Computed values

Crystal  Symmetry  Functional  Remark  Result
Sc7Fe2Te2  Imm2, No. 44  r2SCAN meta-GGA  -  net magnetic moment 1.20 μB/formula unit
CaCu5-type GdCo5  -  SCAN  -  total magnetic moment per formula unit 14.90 μB
Li2CaHfF8  I-4  r2SCAN+rVV10  -  total magnetic moment 0.00 μB/formula unit
CuMnInSe3  Cm  r2SCAN+rVV10  -  total magnetic moment 0.00 μB/formula unit
Sc3NiAl3Ge2  P-62m, No. 189  r2SCAN meta-GGA  -  magnetic moment per formula unit 0.00 μB
Li2Sn2S3  R-3m, No. 166  HSE06 hybrid DFT  -  net moment 0.00 μB/formula unit
HfIrCoIn  F-43m  PBEsol+SOC  other calculations of this phase find no net moment  magnetic moment 1.00 μB/formula unit
ZnBe2Te3  P31  r2SCAN+rVV10  -  total spin moment 0.00 μB/formula unit
FeNbTe2Se2  P-6m2, No. 187  optB86b-vdW  another spin order may be lower  total magnetic moment 1.52 μB per formula unit
Sr2U2O7  Imma, No. 74  r2SCAN+U  -  total spin moment per formula unit 0.00 μB
Tl2Mo4O13  P63, No. 173  r2SCANh  -  magnetic moment 0.00 μB/formula unit
Ni2In-type MnPtGa  -  r2SCAN0  -  magnetic moment 4.37 μB per formula unit
HfZrSe2  P-6m2, No. 187  r2SCAN meta-GGA  -  total spin moment per formula unit 0.00 μB
Mg6PtO8  Cmmm, No. 65  r2SCAN meta-GGA  -  total spin moment 0.00 μB per formula unit
MoSn2O6  P42/mnm, No. 136  HSE06 hybrid DFT  other calculations of this phase find no net moment  magnetic moment 2.00 μB/formula unit
orthorhombic SiS2  Ibam, No. 72  r2SCAN+rVV10  -  magnetic moment 0.00 μB/formula unit
CrCl3  C2/m  optB86b-vdW  -  magnetic moment per formula unit 3.0 μB
KLiO  P4/nmm, No. 129  r2SCAN+rVV10  -  net magnetic moment 0.00 μB per formula unit
Ta2ON2  Imm2, No. 44  r2SCAN meta-GGA  -  net magnetic moment 0.00 μB/formula unit
CeSc2Br6  C2/m, No. 12  r2SCAN+rVV10  -  net moment per formula unit 0.00 μB
ZnCdNi4O8  F-43m, No. 216  DFT (PBEsol)  another spin order may be lower  net magnetic moment per formula unit 3.97 μB
CaPd2Al  P63/mmc  r2SCAN meta-GGA  -  net moment 0.00 μB per formula unit
Pu2Rh2In  P4/mbm, No. 127  r2SCAN meta-GGA  -  net moment 10.00 μB/formula unit
PrPdPtB  P3212, No. 153  DFT (PBE)  4f moments left out  net magnetic moment 0.00 μB per formula unit